First-principles data

Task: estimate the r2SCAN meta-GGA result for Ti3NiIr2Al3 in P-62m, no. 189.
Answer: unscreened free-carrier plasma energy ħω_p 1.40 eV, lowest of the three principal unscreened plasma energies 0.89 eV, lowest bulk plasmon energy 16.53 eV, solar-weighted absorptance of an optically thick sample 42 %, luminous transmittance of a 10 nm thick film 19 % and hyperbolic window width 0.00 eV

Task: estimate the r2SCAN+rVV10 result for SrAg5(0001) [P6/mmm] with a Ti2AlN(0001) [P63/mmc] overlayer.
Answer: work per unit area to separate the interface into two free surfaces 3.23 J/m^2, minimum atom–atom distance between film and substrate 2.84 Å and Φ(Ti2AlN) − Φ(SrAg5) 0.79 eV